Calculated properties

crystal & symmetry & theory & result \\
\hline
SrIn2As2 & P63/mmc & r2SCAN+rVV10 & average volume of strontium atoms by Bader partitioning 19.5 Å^3; average volume of indium atoms by Bader partitioning 26.6 Å^3; average volume of arsenic atoms by Bader partitioning 33.9 Å^3 \\
MnAgZn3 & Cmcm, no. 63 & r2SCAN & average volume of manganese atoms by Bader partitioning 13.4 Å^3; average volume of silver atoms by Bader partitioning 17.2 Å^3; average volume of zinc atoms by Bader partitioning 14.6 Å^3 \\
ZrTi2InB & P4/mmm, no. 123 & r2SCAN & average volume of zirconium atoms by Bader partitioning 15.5 Å^3; average volume of titanium atoms by Bader partitioning 12.3 Å^3; average volume of indium atoms by Bader partitioning 30.9 Å^3; average volume of boron atoms by Bader partitioning 16.9 Å^3 \\
La5Rh2Ga5 & C2/m, no. 12 & r2SCAN & average volume of lanthanum atoms by Bader partitioning 24.2 Å^3; average volume of rhodium atoms by Bader partitioning 24.5 Å^3; average volume of gallium atoms by Bader partitioning 25.5 Å^3 \\
La4FeAu & C2/c, no. 15 & r2SCAN & average volume of lanthanum atoms by Bader partitioning 29.3 Å^3; average volume of iron atoms by Bader partitioning 24.0 Å^3; average volume of gold atoms by Bader partitioning 37.8 Å^3 \\
Rb2AuSbS4 & Pbcm & r2SCAN+rVV10 & average volume of rubidium atoms by Bader partitioning 28.6 Å^3; average volume of gold atoms by Bader partitioning 31.4 Å^3; average volume of antimony atoms by Bader partitioning 18.5 Å^3; average volume of sulfur atoms by Bader partitioning 33.3 Å^3 \\
KNdSiSe4 & P21 & r2SCAN+rVV10 & average volume of potassium atoms by Bader partitioning 22.0 Å^3; average volume of neodymium atoms by Bader partitioning 20.0 Å^3; average volume of silicon atoms by Bader partitioning 7.7 Å^3; average volume of selenium atoms by Bader partitioning 37.0 Å^3 \\
Sr3TiTaO7 & Imm2 & r2SCAN+U & average volume of strontium atoms by Bader partitioning 16.6 Å^3; average volume of titanium atoms by Bader partitioning 7.3 Å^3; average volume of tantalum atoms by Bader partitioning 9.1 Å^3; average volume of oxygen atoms by Bader partitioning 13.9 Å^3 \\
Ba3CaFe2O9 & P63/mmc & r2SCAN+U & average volume of barium atoms by Bader partitioning 22.5 Å^3; average volume of calcium atoms by Bader partitioning 10.5 Å^3; average volume of iron atoms by Bader partitioning 6.2 Å^3; average volume of oxygen atoms by Bader partitioning 12.9 Å^3 \\
Heusler ScPd2Sn & - & r2SCAN & average volume of scandium atoms by Bader partitioning 10.5 Å^3; average volume of palladium atoms by Bader partitioning 20.0 Å^3; average volume of tin atoms by Bader partitioning 19.4 Å^3 \\
ScZr2NiAu2Al3 & Amm2, no. 38 & r2SCAN & average volume of scandium atoms by Bader partitioning 11.0 Å^3; average volume of zirconium atoms by Bader partitioning 14.6 Å^3; average volume of nickel atoms by Bader partitioning 25.5 Å^3; average volume of gold atoms by Bader partitioning 30.5 Å^3; average volume of aluminum atoms by Bader partitioning 10.5 Å^3 \\
Sc2MgIr2 & Immm, no. 71 & r2SCAN & average volume of scandium atoms by Bader partitioning 11.2 Å^3; average volume of magnesium atoms by Bader partitioning 6.1 Å^3; average volume of iridium atoms by Bader partitioning 31.4 Å^3 \\
La4GaN2 & Cmcm, no. 63 & r2SCAN & average volume of lanthanum atoms by Bader partitioning 24.4 Å^3; average volume of gallium atoms by Bader partitioning 34.4 Å^3; average volume of nitrogen atoms by Bader partitioning 17.2 Å^3 \\
NiSiAsP2 & Cm & r2SCAN & average volume of nickel atoms by Bader partitioning 11.7 Å^3; average volume of silicon atoms by Bader partitioning 11.9 Å^3; average volume of arsenic atoms by Bader partitioning 20.0 Å^3; average volume of phosphorus atoms by Bader partitioning 18.9 Å^3 \\
TaMo7 & Cmmm, no. 65 & r2SCAN & average volume of tantalum atoms by Bader partitioning 14.8 Å^3; average volume of molybdenum atoms by Bader partitioning 16.0 Å^3 \\
BaCu(SeO3)2 & Pmn2_1, no. 31 & r2SCAN+U & average volume of barium atoms by Bader partitioning 24.2 Å^3; average volume of copper atoms by Bader partitioning 10.2 Å^3; average volume of selenium atoms by Bader partitioning 16.9 Å^3; average volume of oxygen atoms by Bader partitioning 14.9 Å^3 \\
La2RhPd & Amm2, no. 38 & r2SCAN & average volume of lanthanum atoms by Bader partitioning 22.7 Å^3; average volume of rhodium atoms by Bader partitioning 26.6 Å^3; average volume of palladium atoms by Bader partitioning 26.2 Å^3 \\
C19H10ClNO4 & Cc, no. 9 & r2SCAN+rVV10 & average volume of carbon atoms by Bader partitioning 9.4 Å^3; average volume of hydrogen atoms by Bader partitioning 5.8 Å^3; average volume of oxygen atoms by Bader partitioning 17.1 Å^3; average volume of nitrogen atoms by Bader partitioning 12.5 Å^3; average volume of chlorine atoms by Bader partitioning 26.8 Å^3 \\
K3MoF7 & Cm & r2SCAN+U & average volume of potassium atoms by Bader partitioning 19.5 Å^3; average volume of molybdenum atoms by Bader partitioning 10.7 Å^3; average volume of fluorine atoms by Bader partitioning 15.7 Å^3 \\
LaAuCd2 & Cmcm, no. 63 & r2SCAN & average volume of lanthanum atoms by Bader partitioning 23.9 Å^3; average volume of gold atoms by Bader partitioning 26.5 Å^3; average volume of cadmium atoms by Bader partitioning 23.3 Å^3 \\
RbBiClF3 & C2/m & r2SCAN & average volume of rubidium atoms by Bader partitioning 26.7 Å^3; average volume of bismuth atoms by Bader partitioning 19.8 Å^3; average volume of chlorine atoms by Bader partitioning 35.8 Å^3; average volume of fluorine atoms by Bader partitioning 16.5 Å^3 \\
Zr2Nb3Ge4 & P2_1/c, no. 14 & r2SCAN & average volume of zirconium atoms by Bader partitioning 15.2 Å^3; average volume of niobium atoms by Bader partitioning 15.6 Å^3; average volume of germanium atoms by Bader partitioning 20.2 Å^3 \\
La2Co2O3Se2 & I4/mmm, no. 139 & r2SCAN & average volume of lanthanum atoms by Bader partitioning 19.2 Å^3; average volume of cobalt atoms by Bader partitioning 10.6 Å^3; average volume of oxygen atoms by Bader partitioning 12.8 Å^3; average volume of selenium atoms by Bader partitioning 27.5 Å^3 \\
SrAgScSe3 & P2_1/m, no. 11 & r2SCAN & average volume of silver atoms by Bader partitioning 19.0 Å^3; average volume of strontium atoms by Bader partitioning 19.4 Å^3; average volume of scandium atoms by Bader partitioning 11.0 Å^3; average volume of selenium atoms by Bader partitioning 32.5 Å^3 \\